Simulation summary

| compound | symmetry | functional | result |
|---|---|---|---|
| monoclinic CrRh2Pt8 | C2/m, no. 12 | DFT-r2SCAN | energy above the convex hull 8 meV per atom; cohesive energy 5.57 eV atom⁻¹; DOS at E_F 1.19 per eV per atom; unrenormalized Sommerfeld coefficient γ_0 30.8 mJ/(mol K²); ρ_calc 18.45 g/cm^3; E_form (SOC) -0.130 eV atom⁻¹ |
| PdAg2Zn | P4/mmm | DFT-r2SCAN | energy above the convex hull 95 meV per atom; cohesive energy 3.03 eV atom⁻¹; DOS at E_F 0.21 per eV per atom; unrenormalized Sommerfeld coefficient γ_0 1.96 mJ/(mol K²); ρ_calc 10.28 g/cm^3 |
| monoclinic La5Ni2Ge5 | C2/m, no. 12 | DFT-r2SCAN | energy above the convex hull 86 meV per atom; cohesive energy 4.82 eV atom⁻¹; DOS at E_F 0.64 per eV per atom; unrenormalized Sommerfeld coefficient γ_0 18.1 mJ/(mol K²); ρ_calc 6.74 g/cm^3 |
| orthorhombic CaZnIn2 | Cmcm, no. 63 | DFT-r2SCAN | energy above the convex hull 75 meV per atom; cohesive energy 2.48 eV atom⁻¹; DOS at E_F 0.32 per eV per atom; unrenormalized Sommerfeld coefficient γ_0 3.04 mJ/(mol K²); ρ_calc 5.89 g/cm^3 |
| orthorhombic TiPtGa2 | Cmcm, no. 63 | DFT-r2SCAN | energy above the convex hull 68 meV per atom; cohesive energy 4.68 eV atom⁻¹; DOS at E_F 0.40 per eV per atom; unrenormalized Sommerfeld coefficient γ_0 3.80 mJ/(mol K²); ρ_calc 10.01 g/cm^3; E_form (SOC) -0.657 eV atom⁻¹ |
| hexagonal Zr4AlC2Sb | P-6m2, no. 187 | DFT-r2SCAN | energy above the convex hull 64 meV per atom; cohesive energy 6.33 eV atom⁻¹; DOS at E_F 0.33 per eV per atom; unrenormalized Sommerfeld coefficient γ_0 6.16 mJ/(mol K²); ρ_calc 6.31 g/cm^3; E_form (SOC) -0.815 eV atom⁻¹ |
| monoclinic SrAuScS3 | P2_1/m, no. 11 | DFT-r2SCAN | energy above the convex hull 95 meV per atom; cohesive energy 4.71 eV atom⁻¹; DOS at E_F 0.02 per eV per atom; unrenormalized Sommerfeld coefficient γ_0 0.30 mJ/(mol K²); ρ_calc 5.37 g/cm^3; E_form (SOC) -1.694 eV atom⁻¹ |
| LaIr3Si2 | Imma | DFT-r2SCAN | energy above the convex hull 0.0 meV per atom; cohesive energy 6.81 eV atom⁻¹; DOS at E_F 0.21 per eV per atom; unrenormalized Sommerfeld coefficient γ_0 2.94 mJ/(mol K²); ρ_calc 12.84 g/cm^3; E_form (SOC) -1.011 eV atom⁻¹ |